Computed values

| compound | symmetry | functional | T_c (μ* = 0.10, no 4f moments) [K] | T_c (μ* = 0.16, no 4f moments) [K] |
|---|---|---|---|---|
| orthorhombic DyPdGa intermetallic | Pnma | r2SCAN | 1.7 | 0.63 |
| orthorhombic SmRu2B2 (samarium ruthenium boride) | Fddd | r2SCAN | 0.41 | 0.00 |